Simulation summary

Fe3O6V (R3, rhombohedral), start: r²SCAN; spin-polarised G0W0@r²SCAN; energy of the lowest unoccupied d state above the CBM (G0W0 from r2SCAN): 0.00 eV
FeO4Ta (I41md, tetragonal), start: r²SCAN; spin-polarised G0W0@r²SCAN; energy of the lowest unoccupied d state above the CBM (G0W0 from r2SCAN): 0.00 eV